CaCuGa₂Pd (I4̄m2, #119) by PET-OMAD-S (machine-learned potential) => unit cell volume 179.2 Å³, number of atoms in the cell 10
NbSn₂Te₆ (P1, #1) by r²SCAN+rVV10 => unit cell volume (Z = 8) 2223 Å³, volume per atom 30.87 Å³
In₂S₅Sc₂Se (Cm, #8) by HSE06+D3 => unit cell volume 482.7 Å³, number of formula units Z 2
AlCoFe₂In₃O₁₀ (P2/m, #10) by r²SCAN+U => unit cell volume (Z = 2) 393.7 Å³, volume per atom 11.58 Å³
PdSi₃Y₃ (C2/m, #12) by DFT (r2SCAN) => unit cell volume 573.7 Å³, number of formula units Z 4, volume per atom 20.49 Å³
GeSi₅ (P2/c, #13) by DFT (PBEsol) => unit cell volume (Z = 2) 245.2 Å³, volume per atom 20.44 Å³
Pb2SnF6 (P-1) by DFT (PBE) => unit cell volume (18 atoms) 344.5 Å³
Ba5Se4Te (Immm) by PET-OMAD-S (machine-learned potential) => unit cell volume 732.1 Å³, number of atoms in the cell 20
SrV2O5 (Pmmn) by DFT (r2SCAN) => unit cell volume (16 atoms) 212.8 Å³, volume per atom 13.30 Å³
BaNiGe (Pnma) by SevenNet-0 (machine-learned potential) => unit cell volume (12 atoms) 308.9 Å³
O₁₀Pb₂Se₃V (P2₁/c, #14) by r²SCAN+U => unit cell volume 953.0 Å³, number of formula units Z 4, volume per atom 14.89 Å³
Co₂FeNb₂ (Immm, #71) by SevenNet-l3i5 (machine-learned potential) => unit cell volume 139.4 Å³, number of atoms in the cell 10
AlGeSc (I4/mmm, #139) by DFT (r2SCAN) => unit cell volume (Z = 4) 214.3 Å³
Bi₂Cu₂Se₅ (P3̄m1, #164) by r²SCAN+rVV10 => unit cell volume (Z = 1) 228.8 Å³
BaLiP (P6₃/mmc, #194) by DFT (r2SCAN) => unit cell volume 154.2 Å³, number of formula units Z 2, volume per atom 25.70 Å³
B₂N₃Sc (Cm, #8) by DFT (LDA) => unit cell volume (Z = 4) 235.7 Å³, volume per atom 9.822 Å³
Au₂ScTi (P4/mmm, #123) by DFT (r2SCAN) => unit cell volume (Z = 1) 73.25 Å³
BiLaOS₂ (P2₁/m, #11) by r²SCAN+rVV10 => unit cell volume (Z = 2) 228.7 Å³, volume per atom 22.87 Å³
ClH₂K₃ (P3̄m1, #164) by r²SCAN+rVV10 => unit cell volume (Z = 1) 150.7 Å³
C₁₈H₃₄N₄NiO₁₄ (P1̄, #2) by r²SCAN+rVV10 => unit cell volume (71 atoms) 612.0 Å³
AlCu (P4/nmm, #129) by EAM (force field) (remark: doubtful: it relaxed to a cell whose proportions differ from the given one's by over 8%) => unit cell volume (Z = 2) 57.86 Å³
C₃N₃Ti₅W (P4mm, #99) by DFT (r2SCAN) => unit cell volume 118.2 Å³, number of formula units Z 1
SZr₃ (P6₃22, #182) by SevenNet-l3i5 (machine-learned potential) (remark: doubtful: it relaxed to a cell whose proportions differ from the given one's by over 8%) => unit cell volume (8 atoms) 175.0 Å³
AgInY (P6̄2m, #189) by DFT (PBEsol) => unit cell volume 202.0 Å³, number of atoms in the cell 9